{"formula": "K₄GaI₅", "sg": "I4", "xc": "MACE-MPA-0 (machine-learned potential)", "unit cell volume [Å³]": 898.8, "number of atoms in the cell": 20}
{"formula": "V2Os3", "sg": "I4/mmm", "xc": "PBEsol", "conventional cell volume (Z = 2) [Å³]": 135.8}
{"formula": "Ca2InTaO6", "sg": "P4/mmm", "xc": "PBE", "unit cell volume [Å³]": 136.8, "number of atoms in the cell": 10}
{"formula": "K₂OsO₃", "sg": "Immm", "xc": "r2SCAN+rVV10", "volume of the conventional unit cell [Å³]": 204.2, "number of atoms in the cell": 12, "volume per atom [Å³]": 17.02}
{"formula": "TaSiC2", "sg": "P3m1", "xc": "r2SCAN", "cell volume [Å³]": 49.19, "number of atoms in the cell": 4, "volume per atom [Å³]": 12.30}
{"formula": "half-Heusler TiNiGe", "sg": "F-43m", "xc": "MACE-MPA-0+D3(BJ) (machine-learned potential)", "unit-cell volume [Å³]": 175.2, "number of atoms in the cell": 12}
{"formula": "cubic SrTiO₃", "xc": "HSE06", "unit cell volume [Å³]": 59.22, "number of formula units Z": 1}
{"formula": "Hf₂GeSiO₈", "sg": "I4̄m2", "xc": "r2SCAN", "cell volume V [Å³]": 266.6, "number of atoms in the cell": 24, "volume per atom [Å³]": 11.11}
{"formula": "NaTaO₃", "sg": "R3c", "xc": "PBEsol", "cell volume (hexagonal axes) [Å³]": 356.6, "number of atoms in the cell": 30, "volume per atom [Å³]": 11.89}
{"formula": "YCu₂Ni₂In", "sg": "P4̄m2", "xc": "r2SCAN", "unit-cell volume (12 atoms) [Å³]": 178.3}
{"formula": "GaScO₃", "sg": "R3̄c", "xc": "PBEsol", "unit cell volume (hexagonal axes) [Å³]": 344.4, "number of atoms in the cell": 30}
{"formula": "RbCuAl(PO₄)₂", "sg": "P2₁/c", "xc": "r2SCAN+U", "unit cell volume (52 atoms) [Å³]": 658.3}